First-principles data

According to r²SCAN+rVV10, Sn2I3Br (space group P-3m1) has an energy above the ground-state hull of 25 meV per atom, an E_coh of 2.71 eV per atom, a theoretical density of 4.92 g/cc and a formation energy with SOC of -0.564 eV per atom.
According to r²SCAN, KNaAl2H8 (space group R-3m) has an energy above the ground-state hull of 6 meV per atom, an E_coh of 2.55 eV per atom and a theoretical density of 1.26 g/cc.
At the r²SCAN+rVV10 level, Fr2K5O2Br3 (space group I4/mmm) shows an energy above the ground-state hull of 0.0 meV per atom, a theoretical density of 3.96 g/cc and a formation energy with SOC of -1.608 eV per atom.
At the r²SCAN+U+rVV10 level, CrTiCl6 (chromium titanium chloride) (space group C2/c) shows an energy above the ground-state hull of 5 meV per atom and a theoretical density of 2.78 g/cc.